Computed values

Calculations on ZrTeFI (R3m, no. 160) with r2SCAN+rVV10+SOC yield a cell volume (hexagonal axes, Z = 3) of 302.2 Å³.

Calculations on 4H-tin(IV) sulfide with PBE+D3(BJ) yield a cell volume of 135.8 Å³, a number of formula units Z of 2 and a volume per atom of 22.63 Å³.

Calculations on Ni2GeSi (Pmc21, no. 26) with PBEsol yield a cell volume of 99.80 Å³ and a number of formula units Z of 2.

Calculations on bromine (I4/m, no. 87) with CHGNet 0.3.0+D3(BJ) (machine-learned potential) (remark: doubtful: it relaxed to a cell whose proportions differ from the given one's by over 8%) yield a cell volume of 541.5 Å³ and a number of atoms in the cell of 16.

Calculations on Ra3Pd2PtHg3 (P-62m) with r²SCAN yield a cell volume (Z = 1) of 256.7 Å³.

Calculations on Ti2SnO6 (P-31m) with SevenNet-l3i5 (machine-learned potential) yield a cell volume (9 atoms) of 100.3 Å³.

With HSE06, we obtain for La2ZrScGe2 (Immm, no. 71) a cell volume (12 atoms) of 310.3 Å³.

Calculations on NaCl-type cadmium sulphide with PBE yield a cell volume (8 atoms) of 166.4 Å³ and a volume per atom of 20.80 Å³.

Calculations on Cs2InAlCl6 (Fm-3m, no. 225) with LDA yield a cell volume of 1126 Å³, a number of atoms in the cell of 40 and a volume per atom of 28.14 Å³.

Calculations on Ge3AsTe6 (P21/m, no. 11) with r2SCAN+D4 yield a cell volume (Z = 2) of 584.2 Å³ and a volume per atom of 29.21 Å³.

With r²SCAN, we obtain for LaPdAs (I41md) a cell volume of 273.2 Å³, a number of atoms in the cell of 12 and a volume per atom of 22.76 Å³.

With Stillinger-Weber (force field), we obtain for CdZn4Se5 (R3m, no. 160) a cell volume (hexagonal axes) of 710.8 Å³ and a number of formula units Z of 3.

Calculations on Tc2CoBe3 (P63/mmc, no. 194) with r²SCAN yield a cell volume (Z = 2) of 120.0 Å³.

Calculations on LaRu2GeP (I4mm, no. 107) with r²SCAN yield a cell volume of 179.4 Å³, a number of formula units Z of 2 and a volume per atom of 17.94 Å³.

With r²SCAN, we obtain for Er3TlS (Pnma, no. 62) a cell volume of 508.0 Å³, a number of atoms in the cell of 20 and a volume per atom of 25.40 Å³.

Calculations on NaAuF2 (R-3m, no. 166) with PBEsol yield a cell volume (hexagonal axes, Z = 3) of 178.4 Å³.

Calculations on Sc3Rh2Cu (P2/m, no. 10) with SevenNet-0 (machine-learned potential) yield a cell volume of 103.0 Å³ and a number of formula units Z of 1.

With r2SCAN+D4, we obtain for Bi3Po2Te2 (R-3m, no. 166) a cell volume (hexagonal axes, 21 atoms) of 746.5 Å³.

Calculations on Pd2CuCd (P4/mmm, no. 123) with r²SCAN yield a cell volume of 60.08 Å³ and a number of formula units Z of 1.

Calculations on erbium chromite (Pnma, no. 62) with MACE-MPA-0 (machine-learned potential) yield a cell volume (20 atoms) of 224.6 Å³.

Calculations on CsN3 (R-3m) with PET-OMat-S (machine-learned potential) yield a cell volume (hexagonal axes, Z = 3) of 344.6 Å³ and a volume per atom of 28.72 Å³.

Calculations on Li4Ce3ZrSe8 (R-3m, no. 166) with r²SCAN yield a cell volume (hexagonal axes) of 1162 Å³ and a number of atoms in the cell of 48.

Calculations on cubic zirconium oxysulfide with HSE06 yield a cell volume (Z = 4) of 185.3 Å³.

Calculations on Hf2Nb2Te (P4/nmm, no. 129) with r2SCAN+rVV10 yield a cell volume (Z = 2) of 218.1 Å³.

Calculations on Na2NiFe2O5 (R3m, no. 160) with r2SCAN+U yield a cell volume (hexagonal axes, 30 atoms) of 312.6 Å³.

Calculations on Mg5Zn3S6SeTe (Cm, no. 8) with SCAN yield a cell volume (32 atoms) of 732.3 Å³.

With PBEsol, we obtain for VW2 (Fmmm, no. 69) a cell volume (12 atoms) of 178.2 Å³.

With mBEEF, we obtain for Eu2Zn2SiGe (P-6m2, no. 187) a cell volume of 134.6 Å³ and a number of formula units Z of 1.

Calculations on Sc2HfZn5 (I4/mmm, no. 139) with r²SCAN yield a cell volume (16 atoms) of 270.9 Å³.

Calculations on potassium magnesium carbonate (R-3m, no. 166) with rVV10 yield a cell volume (hexagonal axes, 33 atoms) of 399.3 Å³.

With PET-OMat-S (machine-learned potential), we obtain for LaMnCoP2 (I-4m2, no. 119) a cell volume of 160.5 Å³, a number of atoms in the cell of 10 and a volume per atom of 16.05 Å³.

With PBEsol, we obtain for ordered Ga0.5In0.5S (R-3m, no. 166) a cell volume (hexagonal axes, 12 atoms) of 242.7 Å³.